With DFT (PBEsol), we obtain for neutral Si$_{\mathrm{Ru}}$ (12-fold site) in Zr$_4$Ru$_7$Si$_6$ in Im$\bar{3}$m (34-atom simulation cell) a density of states within about 0.4 eV of the Fermi level of 0.516 states/eV per atom.
With DFT (PBEsol), we obtain for Ga$_2$Al$_2$N$_3$P in R3m a density of states within about 0.4 eV of the Fermi level of 0.111 states/eV per atom.
With DFT-LDA, we obtain for TiNi$_2$Al$_5$ in P2/m a density of states within about 0.4 eV of the Fermi level of 0.614 states/eV per atom.
Calculations on TaVAl$_6$ in Cmmm with r2SCAN meta-GGA yield a density of states within about 0.4 eV of the Fermi level of 0.198 states/eV per atom.
Calculations on fluorite-type PtSn2 in Fm-3m with HISS yield a density of states within about 0.4 eV of the Fermi level of 0.266 states/eV per atom.
With mBEEF, we obtain for ZrSi$_2$ in P2$_1$/m a density of states within about 0.4 eV of the Fermi level of 0.259 states/eV per atom.
Calculations on neutral v$_{\mathrm{La}}$ (site 1 of 2) in BaLa$_5$S$_8$ in I$\bar{4}$ (28-atom simulation cell) with HSE06 hybrid DFT (remark: doubtful: the cell, or its vacuum, may be too small for this result) yield a density of states within about 0.4 eV of the Fermi level of 0.437 states/eV per atom.
Calculations on Sc$_{\mathrm{Pd}}$ (4-fold site) in Pd$_2$Si in P31m (on 1 of 18 sublattice sites) with AM05 yield a density of states within about 0.4 eV of the Fermi level of 0.256 states/eV per atom.
With r2SCAN-L, we obtain for Bi$_{\mathrm{Hf}}$ (site 1 of 2) in Hf$_4$TaSe$_{10}$ in P$\bar{3}$m1 (25% Bi doping) a density of states within about 0.4 eV of the Fermi level of 0.301 states/eV per atom.
With optB86b-vdW, we obtain for C$_{18}$H$_{12}$CuS$_{12}$ in P$\bar{1}$ a density of states within about 0.4 eV of the Fermi level of 0.139 states/eV per atom.
With r2SCAN meta-GGA, we obtain for MgCu$_3$S$_2$Te$_2$ in C2 a density of states within about 0.4 eV of the Fermi level of 0.504 states/eV per atom.
Calculations on Y$_2$PdCu$_3$Ga$_4$ in C222 with HISS yield a density of states within about 0.4 eV of the Fermi level of 0.386 states/eV per atom.
With mTASK, we obtain for CuRh5Al9 in R3 (at 6 GPa) a density of states within about 0.4 eV of the Fermi level of 0.364 states/eV per atom.
Calculations on neutral v$_{\mathrm{Zn}}$ in ZrZn$_3$ in P6$_3$/mmc (24-atom simulation cell) with r2SCAN+SOC yield a density of states within about 0.4 eV of the Fermi level of 0.417 states/eV per atom.
With vdW-DF-cx, we obtain for ZrNiCuAl in P-3m1 a density of states within about 0.4 eV of the Fermi level of 0.539 states/eV per atom.
With SOGGA, we obtain for Mg$_4$La$_6$GaSn in Cmmm ((2+2) SL) a density of states within about 0.4 eV of the Fermi level of 0.879 states/eV per atom.
Calculations on NiPd2Sn in P4/mmm with DFT-LDA yield a density of states within about 0.4 eV of the Fermi level of 0.616 states/eV per atom and an energy of mixing from Pd3Sn and Ni3Sn in the Pm-3m structure of 38.19 meV/atom.
With r2SCAN+SOC, we obtain for Pt substituting for Pd (site 1 of 4) in LaHf2Pd9 in P4/mmm (1 in 18) a density of states within about 0.4 eV of the Fermi level of 0.129 states/eV per atom.
With r2SCAN-L, we obtain for Ni$_{\mathrm{V}}$ (12-fold site) in V$_3$B$_2$ in P4/mbm (8.33% Ni doping) a density of states within about 0.4 eV of the Fermi level of 0.513 states/eV per atom.
Calculations on BaIrRhB$_2$ in I$\bar{4}$m2 with SCAN yield a density of states within about 0.4 eV of the Fermi level of 0.244 states/eV per atom.
With DFT (PBEsol), we obtain for Zr$_3$NO in R$\bar{3}$ a density of states within about 0.4 eV of the Fermi level of 0.450 states/eV per atom.
With DFT (PBEsol), we obtain for Pt$_2$NiSn in P4/mmm (remark: doubtful: the average over energy may be far from the value at the Fermi level itself, and can even change the other way) a density of states within about 0.4 eV of the Fermi level of 0.498 states/eV per atom.
With DFT (PBEsol), we obtain for Hf$_{\mathrm{Ru}}$ (site 1 of 2) in nine-layer rhombohedral BaRuO$_3$ (on 1 of 6 sublattice sites) a density of states within about 0.4 eV of the Fermi level of 0.553 states/eV per atom.
Calculations on La$_6$Al$_2$NO in Fm$\bar{3}$m with r2SCAN+rVV10 yield a density of states within about 0.4 eV of the Fermi level of 0.523 states/eV per atom.
Calculations on a neutral Sn-on-In antisite in Au2InSn3 in P-6m2 (36-atom cell) with r2SCAN meta-GGA yield a density of states within about 0.4 eV of the Fermi level of 0.412 states/eV per atom.
Calculations on a neutral H interstitial in Zr5C3N2 in R-3m (40-atom cell) with r2SCAN+SOC yield a density of states within about 0.4 eV of the Fermi level of 0.225 states/eV per atom.
Calculations on neutral Ti$_{\mathrm{Sc}}$ (site 3 of 3) in Sc$_5$Ti$_3$N$_8$ in R$\bar{3}$m (32-atom simulation cell) with r2SCAN meta-GGA yield a density of states within about 0.4 eV of the Fermi level of 0.279 states/eV per atom.
With HSE06 hybrid DFT, we obtain for neutral Ag$_{\mathrm{Hf}}$ in HfCo$_4$Ag in F$\bar{4}$3m (24-atom simulation cell) (remark: doubtful: the run may have ended in a false, metastable or unconverged electronic or spin state) a density of states within about 0.4 eV of the Fermi level of 0.434 states/eV per atom, a spin polarisation near the Fermi level of -25.07 %, a net spin moment of the cell of 28.75 μB and a largest spin moment on one atom of 2.063 μB.
With r2SCAN+SOC, we obtain for Y$_{\mathrm{Sc}}$ (14-fold site) in Sc$_4$PtCu$_2$Ga in R$\bar{3}$m (on 1 of 16 sublattice sites) a density of states within about 0.4 eV of the Fermi level of 0.599 states/eV per atom.
Experiment gives unstrained URh2Si2 (ThCr2Si2 type, I4/mmm) an ordered moment of 2 μB (for U). Calculations on URh₂Si₂ in Fmmm, No. 69 (+2.25% biaxial strain in (110), no Poisson relaxation) with DFT (PBEsol) yield a density of states within about 0.4 eV of the Fermi level of 1.586 states/eV per atom, a largest spin moment on one atom of 1.818 μB, an energy relative to the unstrained cell of 22.81 meV/atom and a mean in-plane stress, positive in tension of 9.456 GPa.
Calculations on WNbSe$_2$S$_2$ in P$\bar{6}$m2 ((2+2) SL) with rev-vdW-DF2 yield a density of states within about 0.4 eV of the Fermi level of 0.485 states/eV per atom.
With DFT (PBEsol), we obtain for Hg$_{\mathrm{Ga}}$ (5-fold site) in SrAu$_2$Ga$_2$ in Cmme (on 1 of 12 sublattice sites) a density of states within about 0.4 eV of the Fermi level of 0.430 states/eV per atom.